SnPSe (Pnna) by rev-vdW-DF2 → mean electron mass 0.45 electron masses
monoclinic Br4NbRbS (#5) by r2SCAN+rVV10 → mean electron mass 1.70 electron masses